DFT results

Within dielectric-dependent PBE0, GaN covered by amorphous Be₀.₈La₀.₂O₁.₁ (remark: a learned potential made the glass) is found to have a calculated insulator gap of 7.052 eV.

amorphous Hf0.7Ta0.3O2.15 on GaN was studied in dielectric-dependent PBE0 (remark: a learned potential made the glass), where its calculated insulator gap equals 5.755 eV.

Within dielectric-dependent PBE0, single-layer MoTe₂ covered by amorphous Al₀.₇Y₀.₃O₁.₅ (remark: a learned potential made the glass; this method failed its lab check) is found to have a calculated insulator gap of 6.576 eV.